Computed values

r2SCAN+rVV10 run on monoclinic C12H12N6O8 in P21/c finished: mean Bader charge (C) = 1.00 e, mean Bader charge (H) = 0.28 e, mean Bader charge (O) = -1.08 e, mean Bader charge (N) = -1.13 e
r²SCAN run on MgRh5In4 in P4/mmm finished: mean Bader charge (Mg) = 1.60 e, mean Bader charge (Rh) = -0.86 e, mean Bader charge (In) = 0.68 e
r2SCAN+U run on monoclinic NaNi2O4 in Pc finished: mean Bader charge (Na) = 0.90 e, mean Bader charge (Ni) = 1.49 e, mean Bader charge (O) = -0.97 e
r2SCAN+rVV10 run on monoclinic Fr3TlCl4 in P2/c finished: mean Bader charge (Fr) = 0.86 e, mean Bader charge (Tl) = 0.74 e, mean Bader charge (Cl) = -0.83 e
r²SCAN run on orthorhombic Sc2PtAu in Pmc21 finished: mean Bader charge (Sc) = 1.65 e, mean Bader charge (Pt) = -1.79 e, mean Bader charge (Au) = -1.51 e
r²SCAN run on tetragonal BaPtAl3 in I4mm finished: mean Bader charge (Ba) = 1.19 e, mean Bader charge (Pt) = -3.00 e, mean Bader charge (Al) = 0.60 e
r²SCAN run on rhombohedral Al2Ti5N3 in R-3m finished: mean Bader charge (Al) = -0.84 e, mean Bader charge (Ti) = 1.45 e, mean Bader charge (N) = -1.86 e
r2SCAN+rVV10 run on C10H12FeN6O2PdS4 in P-1 finished: mean Bader charge (S) = 0.30 e
r²SCAN run on monoclinic KMoO3(IO3) in P21/c finished: mean Bader charge (K) = 0.90 e, mean Bader charge (Mo) = 2.79 e, mean Bader charge (I) = 2.67 e, mean Bader charge (O) = -1.06 e
r²SCAN run on marcasite-type RuTe2 finished: mean Bader charge (Ru) = -0.05 e, mean Bader charge (Te) = 0.03 e
r²SCAN run on VMoB2 in Pmc21 finished: mean Bader charge (V) = 1.17 e, mean Bader charge (Mo) = 0.65 e, mean Bader charge (B) = -0.91 e
r²SCAN run on YSc3Mg3 in P63/m finished: mean Bader charge (Y) = 0.42 e
r2SCAN+rVV10 run on triclinic C8H8Ag2CoN6O11 in P-1 finished: mean Bader charge (Ag) = 0.67 e, mean Bader charge (Co) = 1.44 e, mean Bader charge (C) = 1.11 e, mean Bader charge (O) = -1.25 e, mean Bader charge (N) = -0.53 e, mean Bader charge (H) = 0.65 e
r2SCAN+rVV10 run on monoclinic Na2TlNp3Te6 in C2/m finished: mean Bader charge (Na) = 0.86 e, mean Bader charge (Tl) = 0.44 e, mean Bader charge (Np) = 1.66 e, mean Bader charge (Te) = -1.19 e
r2SCAN+rVV10 run on monoclinic Ba2N2Se in C2/c finished: mean Bader charge (Ba) = 1.42 e, mean Bader charge (N) = -0.70 e, mean Bader charge (Se) = -1.43 e
r²SCAN run on orthorhombic ReFeP in Pnma finished: mean Bader charge (Re) = 0.42 e, mean Bader charge (Fe) = 0.18 e, mean Bader charge (P) = -0.60 e
r²SCAN run on monoclinic CaAu2Al3 in C2/m finished: mean Bader charge (Ca) = 1.44 e, mean Bader charge (Au) = -2.87 e, mean Bader charge (Al) = 1.43 e
r²SCAN run on LiEu3SiO4Cl3 in Pmna finished: mean Bader charge (Li) = 0.91 e, mean Bader charge (Eu) = 1.61 e, mean Bader charge (Si) = 3.29 e, mean Bader charge (O) = -1.62 e, mean Bader charge (Cl) = -0.84 e
r²SCAN run on cubic YMgPtAg in F-43m finished: mean Bader charge (Y) = 1.73 e, mean Bader charge (Mg) = 1.55 e, mean Bader charge (Pt) = -2.20 e, mean Bader charge (Ag) = -1.07 e
r²SCAN run on La3PtSn3 in C2/m finished: mean Bader charge (La) = 1.39 e, mean Bader charge (Pt) = -1.56 e, mean Bader charge (Sn) = -0.87 e
r2SCAN+rVV10 run on trigonal AgCdScBr6 in P-31c finished: mean Bader charge (Ag) = 0.58 e, mean Bader charge (Cd) = 1.09 e, mean Bader charge (Sc) = 1.92 e, mean Bader charge (Br) = -0.60 e
r2SCAN+rVV10 run on Ba3LaS4 in P2/c finished: mean Bader charge (Ba) = 1.37 e, mean Bader charge (La) = 1.82 e, mean Bader charge (S) = -1.48 e
r2SCAN+U+rVV10 run on monoclinic FeSbO2Br in P21 finished: mean Bader charge (Fe) = 1.42 e, mean Bader charge (Sb) = 1.92 e, mean Bader charge (O) = -1.33 e, mean Bader charge (Br) = -0.68 e
r²SCAN run on ScAl3 in P63/mmc finished: mean Bader charge (Sc) = 1.28 e, mean Bader charge (Al) = -0.43 e